First-principles data

With r2SCAN+rVV10, we obtain for Ho6CoTe2 (P-62m) a principal EFG component Vzz at the Co site of 6.20 ×10²¹ V/m², a ηQ(Co) of 0.00, an unsigned quadrupole coupling constant (QCC) of Co of 63.0 MHz, a highest zero-field quadrupole resonance frequency of the Co nuclei of 13.5 MHz, a principal EFG component Vzz at the Te site of -9.23 ×10²¹ V/m² and a ηQ(Te) of 0.00.

Calculations on Sc7BCl12 (R3) with r2SCAN yield a principal EFG component Vzz at the B site of 0.019 ×10²¹ V/m², a ηQ(B) of 0.00, an unsigned quadrupole coupling constant (QCC) of B of 0.019 MHz and a highest zero-field quadrupole resonance frequency of the B nuclei of 0.009 MHz.

With r2SCAN, we obtain for LaY2Pd2Al7 (R-3m) a principal EFG component Vzz at the Pd site of -1.81 ×10²¹ V/m², a ηQ(Pd) of 0.00, an unsigned quadrupole coupling constant (QCC) of Pd of 28.9 MHz and a highest zero-field quadrupole resonance frequency of the Pd nuclei of 8.66 MHz.

With r2SCAN, we obtain for Dy3Co11B4 (P6/mmm) a principal EFG component Vzz at the B site of -0.26 ×10²¹ V/m², a ηQ(B) of 0.00, an unsigned quadrupole coupling constant (QCC) of B of 0.259 MHz and a highest zero-field quadrupole resonance frequency of the B nuclei of 0.129 MHz.